First-principles data

Compound, Symmetry, Method, Result
AgSm₃N, #74, r²SCAN, cell volume 466.6 Å³; number of atoms in the cell 20
PN5S3F2, R3m, r2SCAN+rVV10, cell volume (hexagonal axes) 1534 Å³; number of formula units Z 9
YTh2C, P-3m1, r²SCAN, cell volume (Z = 1) 110.1 Å³
VGe₂, #62, MACE-MPA-0 (machine-learned potential), cell volume (Z = 4) 183.1 Å³
V₂Mg₄O₉, #165, r²SCAN, cell volume (Z = 2) 297.3 Å³
NaIrS2, R-3m, HISS+SOC, cell volume (hexagonal axes) 212.4 Å³; number of formula units Z 3
Ga3AlP4, P-43m, r²SCAN, cell volume 162.5 Å³; number of atoms in the cell 8
YAuH2O4, Pm, SevenNet-0 (machine-learned potential), cell volume (Z = 1) 90.20 Å³
CrLi₃Rb₂O₄, #72, PBE+U, cell volume (40 atoms) 579.6 Å³; volume per atom 14.49 Å³
HfTiCN, #123, PET-OMAD-S (machine-learned potential), cell volume 42.97 Å³; number of formula units Z 1
Bi₂Sb, #166, r2SCAN+rVV10, cell volume (hexagonal axes) 627.8 Å³; number of atoms in the cell 18
Sn₂HfN₄, #11, PET-OMat-S (machine-learned potential), cell volume 234.8 Å³; number of formula units Z 2; volume per atom 16.77 Å³
YLiSi, #189, GGA-PBE, cell volume (Z = 3) 180.3 Å³
GeO, Pca21, LDA, cell volume 117.1 Å³; number of atoms in the cell 8
half-Heusler MgLiP, -, LDA, cell volume (12 atoms) 206.4 Å³
TaHf₃N₄, #123, GGA-PBEsol, cell volume (8 atoms) 89.26 Å³